Simulation summary

At the HSE06 level, the Hf(Si)-C(O) complex in alpha-quartz SiO₂ (space group P3₂21, no. 154) (remark: C_O–Hf_Si(+2) may not be converged; the host may rearrange around C_O–Hf_Si(+2)) shows a M_tot (q = +2) of 0 μ_B.